Computed values

formula; symmetry; case; theory; remark; result
Hg2GeO4; #70; point defect Hg_Ge; r²SCAN+rVV10 with HSE06 band edges; further charges may be stable; "no. of unpaired e⁻ (charge -1) 1; no. of unpaired e⁻ (charge -2) 0.00"
Pb2ZrTiO6; R3m; interstitial Co; r²SCAN with HSE06 band edges; further charges may be stable; "no. of unpaired e⁻ (charge +4) 3; no. of unpaired e⁻ (charge +3) 2; no. of unpaired e⁻ (charge +2) 1"
LaSb5O12; #166; point defect V_Sb, site 6c at 0 0 0.35; r²SCAN with HSE06 band edges; -; "no. of unpaired e⁻ (charge +2) 1; no. of unpaired e⁻ (charge +1) 0.00; no. of unpaired e⁻ (charge 0) 1; no. of unpaired e⁻ (charge -3) 0.00"
C21H14BrClN2; #2; point defect Se_Cl; r²SCAN+rVV10 with HSE06 band edges; -; "no. of unpaired e⁻ (charge +1) 0.00; no. of unpaired e⁻ (charge 0) 1; no. of unpaired e⁻ (charge -1) 0.00"
Mo3Se4S2; #156; point defect V_S, site 1b at 1/3 2/3 0.27; r²SCAN+rVV10 with HSE06 band edges; -; "no. of unpaired e⁻ (charge 0) 0.00; no. of unpaired e⁻ (charge -1) 1"
Cu2MgSnTe4; I-42m; Mg on Sn's site; r²SCAN+rVV10 with HSE06 band edges; further charges may be stable; "no. of unpaired e⁻ (charge -1) 1; no. of unpaired e⁻ (charge -2) 0.00"
Zn2GeSiN4; #4; point defect V_Ge; r²SCAN with HSE06 band edges; -; "no. of unpaired e⁻ (charge +2) 0.00; no. of unpaired e⁻ (charge +1) 1; no. of unpaired e⁻ (charge 0) 0.00; no. of unpaired e⁻ (charge -1) 1; no. of unpaired e⁻ (charge -2) 2; no. of unpaired e⁻ (charge -3) 1"
Al2Mg2S5; #164; point defect V_Mg; r²SCAN+rVV10 with HSE06 band edges; further charges may be stable; "no. of unpaired e⁻ (charge +3) 1; no. of unpaired e⁻ (charge +2) 0.00; no. of unpaired e⁻ (charge 0) 0.00; no. of unpaired e⁻ (charge -1) 1; no. of unpaired e⁻ (charge -2) 0.00"
W2Zn2SrBa3O12; #160; point defect V_W, site 3a at 0 0 0.87; r²SCAN with HSE06 band edges; -; "no. of unpaired e⁻ (charge +4) 0.00; no. of unpaired e⁻ (charge +3) 1; no. of unpaired e⁻ (charge +2) 2; no. of unpaired e⁻ (charge -1) 1; no. of unpaired e⁻ (charge -2) 0.00"
YSi3N5; #19; point defect Zr_Y; r²SCAN with HSE06 band edges; -; "no. of unpaired e⁻ (charge +1) 0.00; no. of unpaired e⁻ (charge 0) 1; no. of unpaired e⁻ (charge -1) 2; no. of unpaired e⁻ (charge -2) 1"
SiC; P3m1; B on C's site, site 1b at 1/3 2/3 0.35; r²SCAN with HSE06 band edges; further charges may be stable; "no. of unpaired e⁻ (charge 0) 1; no. of unpaired e⁻ (charge -1) 0.00"
Ga2Ca3N4; #15; point defect N_i; r²SCAN with HSE06 band edges; -; "no. of unpaired e⁻ (charge +2) 1; no. of unpaired e⁻ (charge 0) 1; no. of unpaired e⁻ (charge -1) 0.00"
PtS2; R-3m; Cl on S's site; r²SCAN+rVV10 with HSE06 band edges; -; "no. of unpaired e⁻ (charge +1) 0.00; no. of unpaired e⁻ (charge 0) 1"
CsTmZnSe3; Cmcm; Cs vacancy; r²SCAN+rVV10 with HSE06 band edges; further charges may be stable; "no. of unpaired e⁻ (charge 0) 1; no. of unpaired e⁻ (charge -1) 0.00"
Al2Sr3P4; #15; point defect Si_Al; r²SCAN with HSE06 band edges; further charges may be stable; "no. of unpaired e⁻ (charge +1) 0.00; no. of unpaired e⁻ (charge 0) 1"
scheelite-type hafnium germanate; -; point defect Fe_Hf; r²SCAN with HSE06 band edges; -; no. of unpaired e⁻ (charge -4) 4